First-principles data

NiPb4 in P3121
functional: HSE06
volume of the conventional unit cell: 387.3 Å³
number of atoms in the cell: 15

LiMnAs in P4/nmm
functional: r2SCAN
volume of the conventional unit cell (Z = 2): 108.7 Å³

InF3 in P-3m1
functional: RPBE
volume of the conventional unit cell: 55.03 Å³
number of atoms in the cell: 4

tetragonal Ge2 La1 Si1 Zn1 in I4mm
functional: MACE-MPA-0 (machine-learned potential)
volume of the conventional unit cell (10 atoms): 207.4 Å³

orthorhombic Hf1 N4 V3 in Pmm2
functional: MACE-MPA-0 (machine-learned potential)
volume of the conventional unit cell (8 atoms): 74.83 Å³

orthorhombic As1 B2 In8 P1 Sb8 in C222
functional: r2SCAN
volume of the conventional unit cell (Z = 2): 1193 Å³
volume per atom: 29.83 Å³

trigonal Ag1 Ga1 P2 S6 in P312
functional: r2SCAN+rVV10
volume of the conventional unit cell: 409.0 Å³
number of formula units Z: 2

monoclinic Pb5 S3 Sn1 Te3 in Cm
functional: PET-OMat-S (machine-learned potential)
volume of the conventional unit cell (Z = 2): 758.8 Å³

rhombohedral Bi1 Ca2 O6 Sc1 in R-3
functional: HSE06
volume of the conventional unit cell (hexagonal axes, Z = 3): 394.8 Å³
volume per atom: 13.16 Å³

tetragonal Ag2 Be1 S4 Sn1 in I-42m
functional: r2SCAN
volume of the conventional unit cell (16 atoms): 338.2 Å³

HfZrGe2O8 in I-4
functional: LDA
volume of the conventional unit cell: 242.0 Å³
number of atoms in the cell: 24

trigonal Al1 N3 Sc2 in P-3m1
functional: SevenNet-0 (machine-learned potential)
volume of the conventional unit cell (Z = 1): 62.79 Å³

rhombohedral O5 Sn3 Zn2 in R-3m
functional: MACE-MPA-0 (machine-learned potential)
volume of the conventional unit cell (hexagonal axes): 418.9 Å³
number of atoms in the cell: 30

tetragonal Pd2 Sc1 Ti1 in P4/mmm
functional: PET-OMat-S (machine-learned potential)
volume of the conventional unit cell: 68.87 Å³
number of formula units Z: 1

tetragonal ordered Ge0.5Si2.5N4 in I-4
functional: PBEsol
volume of the conventional unit cell: 276.6 Å³
number of atoms in the cell: 28
volume per atom: 9.879 Å³

orthorhombic In1 Pd1 Sr1 in Pnma
functional: r2SCAN
volume of the conventional unit cell (12 atoms): 298.5 Å³